| formula | space group | functional | result | experiment |
|---|---|---|---|---|
| K1 O8 P2 Pa1 | P-3, no. 147 | r2SCAN shifted to the HSE06 gap | long-wavelength refractive index 1.65; ε_inf 2.73; refractive index at a wavelength of 589 nm 1.68; double refraction at long wavelengths 0.033; birefringence at 589 nm 0.035; V-number 37 | - |
| H1 K4 P1 | C2/c, no. 15 | r2SCAN+rVV10 shifted to the HSE06 gap | long-wavelength refractive index 2.31; ε_inf 5.33; refractive index at a wavelength of 589 nm 2.19; double refraction at long wavelengths 0.216; birefringence at 589 nm 0.488; optical absorption edge at 1 μm⁻¹ (direct transitions only) 1.30 eV | - |
| Ba1 F6 La1 | P-1, no. 2 | r2SCAN shifted to the HSE06 gap | long-wavelength refractive index 1.67; ε_inf 2.79; refractive index at a wavelength of 589 nm 1.76; double refraction at long wavelengths 0.176; birefringence at 589 nm 0.294; V-number 5.7 | - |
| Ac1 H5 Os1 | Cmcm, no. 63 | r2SCAN shifted to the HSE06 gap | long-wavelength refractive index 2.53; ε_inf 6.38; refractive index at a wavelength of 589 nm 2.73; double refraction at long wavelengths 0.244; birefringence at 589 nm 0.504; optical absorption edge at 1 μm⁻¹ (direct transitions only) 2.64 eV | - |
| F8 Ir1 Li2 Sr1 | P-1, no. 2 | r2SCAN shifted to the HSE06 gap | long-wavelength refractive index 1.53; ε_inf 2.34; refractive index at a wavelength of 589 nm 1.55; double refraction at long wavelengths 0.061; birefringence at 589 nm 0.073; optical absorption edge at 1 μm⁻¹ (direct transitions only) 2.53 eV | - |
| F6 Sn1 Zr1 | P2/c, no. 13 | r2SCAN+rVV10 shifted to the HSE06 gap | long-wavelength refractive index 1.75; ε_inf 3.06; refractive index at a wavelength of 589 nm 1.78; double refraction at long wavelengths 0.052; birefringence at 589 nm 0.062; V-number 34 | - |
| Cs2UF8 | Imm2 | r2SCAN shifted to the HSE06 gap + SOC | long-wavelength refractive index 1.61; ε_inf 2.58; refractive index at a wavelength of 589 nm 1.64; double refraction at long wavelengths 0.045; birefringence at 589 nm 0.050; V-number 25 | - |
| Ga2 Mg1 N4 Sn1 | I-42m, no. 121 | r2SCAN shifted to the HSE06 gap | long-wavelength refractive index 2.29; ε_inf 5.26; refractive index at a wavelength of 589 nm 2.44; double refraction at long wavelengths 0.010; birefringence at 589 nm 0.006; optical absorption edge at 1 μm⁻¹ (direct transitions only) 2.43 eV | - |
| C8H10N4O5 | P-1, no. 2 | r2SCAN+rVV10 shifted to the HSE06 gap | long-wavelength refractive index 1.71; ε_inf 2.92; refractive index at a wavelength of 589 nm 1.74; double refraction at long wavelengths 0.303; birefringence at 589 nm 0.330; V-number 29 | - |
| O12 Tl6 U1 | R-3, no. 148 | r2SCAN shifted to the HSE06 gap | long-wavelength refractive index 2.40; ε_inf 5.75; refractive index at a wavelength of 589 nm 2.57; double refraction at long wavelengths 0.021; birefringence at 589 nm 0.142; optical absorption edge at 1 μm⁻¹ (direct transitions only) 1.63 eV | - |
| La1 Mg1 Nb1 O6 Sr1 | I-4, no. 82 | r2SCAN shifted to the HSE06 gap | long-wavelength refractive index 2.06; ε_inf 4.25; refractive index at a wavelength of 589 nm 2.11; double refraction at long wavelengths 0.042; birefringence at 589 nm 0.045; V-number 33 | - |
| sodium cyanate | R3m, no. 160 | r2SCAN shifted to the HSE06 gap | long-wavelength refractive index 1.55; ε_inf 2.39; refractive index at a wavelength of 589 nm 1.56; double refraction at long wavelengths 0.430; birefringence at 589 nm 0.451; V-number 52 | refractive index 1.627 (F5_1 type, at 589 nm, along c) |